Calculated properties

K2SnSeTe in P21/m | mTASK | median optical excitation energy 4.271 eV